DFT results

Calculations on TaRh₂Ni (Amm2) with r²SCAN yield a volume of the conventional unit cell (16 atoms) of 219.4 Å³.
Calculations on In₃Sb₂ (P3̄m1) with r2SCAN+SOC yield a volume of the conventional unit cell of 155.2 Å³, a number of atoms in the cell of 5 and a volume per atom of 31.04 Å³.
Calculations on Mn₃FePd₂ (P4/mmm) with PBEsol yield a volume of the conventional unit cell (Z = 1) of 77.99 Å³.
Calculations on CaAuCd₃ (I4mm) with r²SCAN yield a volume of the conventional unit cell of 239.2 Å³, a number of formula units Z of 2 and a volume per atom of 23.92 Å³.
Calculations on GeNb₃C₃Sn (Amm2) with HISS yield a volume of the conventional unit cell (16 atoms) of 264.4 Å³.
With r2SCAN+U, we obtain for CoF₂ (Fm3̄m) a volume of the conventional unit cell of 123.6 Å³ and a number of formula units Z of 4.
Calculations on IrNiSi (F-43m) with r²SCAN yield a volume of the conventional unit cell (12 atoms) of 167.0 Å³ and a volume per atom of 13.92 Å³.
Calculations on Rh₃P₂ (P4̄m2) with r²SCAN yield a volume of the conventional unit cell of 69.39 Å³ and a number of formula units Z of 1.
With HSE06, we obtain for BaNiF₄ (Cmc2₁) a volume of the conventional unit cell (Z = 4) of 356.9 Å³.
With r2SCAN+rVV10, we obtain for ordered ZnIn₀.₅Ga₀.₅AlSnN₄ (Pc) a volume of the conventional unit cell of 400.3 Å³, a number of atoms in the cell of 32 and a volume per atom of 12.51 Å³.
With LDA, we obtain for Rh₄Zn₃Sn (I4/mmm) a volume of the conventional unit cell (16 atoms) of 216.7 Å³.
With r2SCAN+D3(BJ)-ATM, we obtain for C4H12Br2CuN20 (P4nc) a volume of the conventional unit cell of 835.8 Å³, a number of formula units Z of 2 and a volume per atom of 10.72 Å³.
Calculations on Cd₄SSe₃ (Cm) with PET-MAD-S 1.6 (machine-learned potential) yield a volume of the conventional unit cell of 446.8 Å³ and a number of formula units Z of 2.
Calculations on CsLu₂F₇ (Cmmm) with PBE yield a volume of the conventional unit cell of 351.2 Å³ and a number of atoms in the cell of 20.
With r²SCAN, we obtain for WS₃ (P4/ncc) a volume of the conventional unit cell of 402.8 Å³ and a number of atoms in the cell of 16.
With r²SCAN, we obtain for Ba₄Rh₂AgAuN₂ (I4/mmm) a volume of the conventional unit cell of 501.9 Å³, a number of atoms in the cell of 20 and a volume per atom of 25.10 Å³.
Calculations on Na₂WO₂F₄ (C2/m) with r2SCAN+D3(BJ) yield a volume of the conventional unit cell of 261.1 Å³ and a number of formula units Z of 2.
With r²SCAN, we obtain for Nd₂Zn₁₅Ge₂ (R3̄m) a volume of the conventional unit cell (hexagonal axes, 57 atoms) of 930.8 Å³.
With OFR2, we obtain for Ge₃P₄ (P4̄3m) a volume of the conventional unit cell (7 atoms) of 140.4 Å³.
With GFN1-xTB (tight binding), we obtain for Ti₄N₅ (I4/m) a volume of the conventional unit cell of 168.8 Å³ and a number of atoms in the cell of 18.
With OFR2, we obtain for BaZn₂AgGa (I4mm) a volume of the conventional unit cell (Z = 2) of 219.1 Å³.
With r2SCAN+rVV10, we obtain for Hf₃Cl₁₀ (C2/m) a volume of the conventional unit cell of 783.4 Å³, a number of atoms in the cell of 26 and a volume per atom of 30.13 Å³.
Calculations on RbNa₂As (Pmmn) with r2SCAN+rVV10 yield a volume of the conventional unit cell (Z = 2) of 248.7 Å³.
With optB88-vdW, we obtain for Ca₂La₂Ru (P4/mmm) a volume of the conventional unit cell of 175.6 Å³ and a number of formula units Z of 1.